Simulation summary

Within r2SCAN, B1 Ni2 Rh4 Sc2 [I4/mmm] is found to have an imaginary dielectric function ε_2 (interband only) at 3 eV of 21 and an imaginary dielectric function ε_2 (interband only) at 5 eV of 9.8.
Within r2SCAN, ZnAl2 [Pnma] is found to have an imaginary dielectric function ε_2 (interband only) at 0.5 eV of 105, an imaginary dielectric function ε_2 (interband only) at 0.75 eV of 37, an imaginary dielectric function ε_2 (interband only) at 1 eV of 17, an imaginary dielectric function ε_2 (interband only) at 1.25 eV of 11, an imaginary dielectric function ε_2 (interband only) at 1.5 eV of 12 and an imaginary dielectric function ε_2 (interband only) at 2 eV of 42.
Within r2SCAN, Pt1 Ti2 Zn2 [I4/mmm] is found to have an imaginary dielectric function ε_2 (interband only) at 0.5 eV of 40, an imaginary dielectric function ε_2 (interband only) at 0.75 eV of 37, an imaginary dielectric function ε_2 (interband only) at 1 eV of 37, an imaginary dielectric function ε_2 (interband only) at 1.25 eV of 28, an imaginary dielectric function ε_2 (interband only) at 1.5 eV of 21 and an imaginary dielectric function ε_2 (interband only) at 2 eV of 20.
Within r2SCAN, Pt5 W1 [Cmmm] is found to have an imaginary dielectric function ε_2 (interband only) at 0.5 eV of 95, an imaginary dielectric function ε_2 (interband only) at 0.75 eV of 67, an imaginary dielectric function ε_2 (interband only) at 1 eV of 49, an imaginary dielectric function ε_2 (interband only) at 1.25 eV of 45, an imaginary dielectric function ε_2 (interband only) at 1.5 eV of 43 and an imaginary dielectric function ε_2 (interband only) at 2 eV of 47.
Within r2SCAN, Ir1 Rh5 Ta4 [P-1] is found to have an imaginary dielectric function ε_2 (interband only) at 3 eV of 23 and an imaginary dielectric function ε_2 (interband only) at 5 eV of 15.
Within r2SCAN, Pt1 Rh4 V1 [Cmmm] is found to have an imaginary dielectric function ε_2 (interband only) at 3 eV of 20 and an imaginary dielectric function ε_2 (interband only) at 5 eV of 4.5.
Within r2SCAN, Ag3 Au4 Ge1 [I4/mmm] is found to have an imaginary dielectric function ε_2 (interband only) at 3 eV of 7.5 and an imaginary dielectric function ε_2 (interband only) at 5 eV of 4.9.
Within r2SCAN, Fe1 Ga2 Mn1 Pd4 [P4/mmm] is found to have an imaginary dielectric function ε_2 (interband only) at 3 eV of 11 and an imaginary dielectric function ε_2 (interband only) at 5 eV of 7.3.